First-principles data

We ran r²SCAN on a neutral N vacancy in AlZr3N2 in P63/mmc (N-rich) and found that its E_f (unrelaxed) is 4.21 eV and its total magnetic moment change ΔM is 0.0 μ_B. We ran r2SCAN+rVV10 on a neutral vacancy on the Sb sublattice in ZrHoSb in #139 (under antimony-rich conditions) and found that its E_f (unrelaxed) is 4.79 eV. When a neutral vacancy on the O sublattice in ZnYAsO in #129 (under oxygen-rich conditions) is calculated with r²SCAN, the E_f (unrelaxed) is 6.75 eV and the total magnetic moment change ΔM is 0.0 μ_B. When a neutral vacancy on the Sc sublattice in ScY5N6 in #12 (under scandium-rich conditions) is calculated with r²SCAN, the E_f (unrelaxed) is 11.32 eV.